DFT results

orthorhombic Cu$_5$Ge (space group Cmmm) by PET-MAD-S 1.6 (machine-learned potential) → volume of the conventional unit cell 144.7 Å³, number of formula units Z 2